Crystal; Symmetry; Theory; Result
cubic In₃Pu; No. 221; HSE; net moment per formula unit 0.00 μB
triclinic V₂CuO₆; No. 2; GGA-PBEsol; total magnetic moment 1.00 μB/formula unit
orthorhombic Mn₃Li₅P₄; No. 50; r²SCAN; total magnetic moment per formula unit 0.00 μB